Computed values

r2SCAN+D3(BJ) run on In2O, sheet, two layers, turned 180°, In over In finished: density of states N(E) averaged over approximately EF ± 0.2 eV = 0.114 states/eV per atom
HSE06 run on Zr(O₁₋ₓTeₓ)₂ (x = 0.0625) in No. 14, random alloy (remark: The cell didn't keep the structure that is given, since its atoms moved up to 1.7 Å from their sites, so its values are those of a distorted form) finished: calculated bandgap energy = 3.49 eV